First-principles data

- Tc₂Br₈F in P1̄: hybrid DFT (HSE06) theoretical band-gap energy 0.09 eV
- InAlO₂ in R3̄m: DFT (r2SCAN) electric field gradient Vzz at In 10.7 ×10²¹ V/m², asymmetry parameter of the electric field gradient at In 0.00, magnitude of the In quadrupole coupling constant 199 MHz, frequency of the uppermost In NQR line 33.2 MHz, asymmetry parameter of the electric field gradient at Al 0.00
- Ti₆CrFe₅ in Immm: DFT (r2SCAN) magnetic moment per atom 0.35 μB per atom
- kappa-Ga₂O₃, neutral Vac_O defect, 4a site (0.02, 0.17, 0.14), O-rich conditions: DFT (r2SCAN) unrelaxed defect formation energy 5.11 eV, change in total magnetization 0.0 μ_B
- CaMo(PO₄)₂ in C2/m: r2SCAN+U magnitude of the Mo quadrupole coupling constant 8.27 MHz, frequency of the uppermost Mo NQR line 2.36 MHz, electric field gradient Vzz at P -3.29 ×10²¹ V/m², asymmetry parameter of the electric field gradient at P 0.37
- Sc₂Co₃In in P6₃/mmc: DFT-PBEsol formation energy -0.28 eV per atom
- Ba₂Cu₂CoAmO₇ in Pmm2: r2SCAN+U mean net atomic charge of Ba from Bader analysis 1.56 e, mean net atomic charge of Cu from Bader analysis 1.11 e, mean net atomic charge of Co from Bader analysis 1.26 e, mean net atomic charge of Am from Bader analysis 2.19 e, mean net atomic charge of O from Bader analysis -1.25 e
- matlockite-type SmOCl: DFT (r2SCAN) pressure coefficient of the highest-frequency mode 5.0 cm-1/GPa, mode Grüneisen parameter of the highest-frequency phonon 0.83, γ_min for phonon modes with ω ≥ 50 cm-1 0.58, modulus of volume elasticity 83 GPa
- TaMo₂O₈ in Cm: r2SCAN+U and HSE06 frequency ω of the strongest infrared-active mode 659 1/cm, absolute infrared intensity of the most intense band 4697 km/mol, IR intensity summed over all modes 17229 km/mol, ωLO,max 1030 1/cm
- MgNb₂O₆ in C2/m: DFT (r2SCAN) compression modulus 115 GPa
- In₃NpBr₇ in Cm: r2SCAN+rVV10 formation energy -1.11 eV per atom
- Ba₂IrGa₆ in P3̄m1: DFT (r2SCAN) absorptive part of the interband relative permittivity at 0.5 eV 66, absorptive part of the interband relative permittivity at 0.75 eV 49, absorptive part of the interband relative permittivity at 1 eV 40, absorptive part of the interband relative permittivity at 1.25 eV 33, absorptive part of the interband relative permittivity at 1.5 eV 26, absorptive part of the interband relative permittivity at 2 eV 16
- Sc₂Te in P6₃/mmc: DFT (LDA) density of states within about 0.2 eV of the Fermi energy 1.915 states/eV per atom
- La₃RuBi in P6₃/mmc: r2SCAN+rVV10 G 20.3 GPa, modulus of elasticity 52.8 GPa, Poisson's coefficient ν 0.30, volumetric mass density 8.09 g/cm3, K 43.5 GPa, universal anisotropy 0.41
- InPbI₃ in Cmcm: AM05 formation energy -0.84 eV per atom
- Na₂UTaO₆ in P4mm: hybrid DFT (HSE06) size of the largest magnetic moment inside any uranium atomic sphere 0.87 μ_B